Calculations on SnPd2Ag (space group P4/mmm, No. 123) with optB88-vdW (remark: doubtful: it includes the strain energy of another functional's geometry) yield a mixing enthalpy with respect to Pm-3m Pd3Sn and Pm-3m Ag3Sn of -6.547 meV/atom.